First-principles data

With HSE06 + spin-orbit coupling, we obtain for Ba2TeSe5 (space group Cm) a 600 K thermoelectric power (TEP) without doping of -76 uV/K and a 900 K thermoelectric power (TEP) without doping of -123 uV/K.
With r2SCAN, we obtain for K3LiP2O7 (space group C2221, #20) a B/G of 1.74, a vl of 5.41 km/s, a shear-wave speed cs of 3.09 km/s, a Debye sound velocity vD of 3.43 km/s, a Debye temperature of 420 K and a minimum lattice contribution to the thermal conductivity of 1.1 W/m·K.
With r²SCAN+rVV10 with HSE06 band edges, we obtain for 1L-MoSSe (S side down) on a RuO2 (110) electrode (remark: this method failed a lab check: a barrier's change between two contacts, against spectra) a barrier height ΦBn of 1.009 eV and a barrier height ΦBp of 0.938 eV.
With r2SCAN, we obtain for ScMg3Zr3 (space group P63/m, #176) a D(EF) of 0.83 per eV per atom.
With r2SCAN, we obtain for LaRh6Sb4 (space group P-6m2, #187) a small-sphere absorption in water over the 400–700 nm range of 14 μm²/μm³ and a small-sphere absorption in water over the 700–1350 nm range of 4.8 μm²/μm³.
Calculations on Fr2AgGaCl6 (space group Fm-3m, #225) with r²SCAN+rVV10 yield a DOS-weighted average of E − E_VBM over occupied Cl 3p states of -1.94 eV.
With r2SCAN, we obtain for KBOC (space group R3m, #160) a conduction-band density-of-states effective mass of 0.54 mₑ, an electron effective density of states (Nc) at room temperature of 1e+19 cm⁻³, an energy difference between the first and second conduction bands of 1.29 eV, a mh of 38 mₑ, a hole density-of-states effective mass of 19 mₑ and a Nv at room temperature of 2e+21 cm⁻³.
With HSE06, we obtain for a (1 2 1)-oriented BaGa2As2 surface (space group P21/c, #14) (terminated by Ga over Ga and BaGaAs, from the bulk band edges) a surface ionization energy of 4.11 eV.